With HSE06, we obtain for Co3Ga2Ge2 [Immm] a volume of the unit cell of 178.1 Å³ and a number of atoms in the cell of 14.

With optPBE-vdW, we obtain for rhombohedral Li2NbPO6 [R-3, no. 148] a unit cell volume (hexagonal axes) of 272.9 Å³ and a number of atoms in the cell of 30.

With PET-MAD-S 1.6 (machine-learned potential), we obtain for orthorhombic indium(I) sulfide (In2S) [Cmcm, no. 63] a unit-cell volume (Z = 4) of 297.7 Å³ and a volume per atom of 24.81 Å³.

Calculations on cubic Sc6Os7Al8Si8 [Fm-3m, no. 225] with r2SCAN yield a volume of the conventional unit cell of 1774 Å³ and a number of formula units Z of 4.

Calculations on orthorhombic Mn2Ni5Si [Pbam, no. 55] with r2SCAN yield a volume of the unit cell of 180.8 Å³ and a number of formula units Z of 2.

With WC, we obtain for tetragonal MoInZn2 [P4/mmm, no. 123] a volume of the unit cell (4 atoms) of 67.56 Å³.

Calculations on Ge3STe2 [Cm] with PBEsol yield a cell volume (12 atoms) of 287.0 Å³.

With N12-SX, we obtain for orthorhombic PbCdSn2Se4 [Pmmm, no. 47] a cell volume (8 atoms) of 213.1 Å³.

With PBEsol, we obtain for orthorhombic AgSn [Cmmm, no. 65] a cell volume V (Z = 6) of 277.9 Å³ and a volume per atom of 23.16 Å³.

With PET-OMAD-S (machine-learned potential), we obtain for hexagonal NbW2CN2 [P-6m2, no. 187] a volume of the conventional unit cell (Z = 1) of 62.11 Å³ and a volume per atom of 10.35 Å³.

Calculations on monoclinic HfNbTe4 [P2/m, no. 10] with r²SCAN+rVV10 yield a volume of the conventional unit cell of 172.3 Å³ and a number of atoms in the cell of 6.

Calculations on hexagonal tantalum nitride (TaN) [P-62m, no. 189] with HSE06 yield a cell volume (6 atoms) of 67.53 Å³.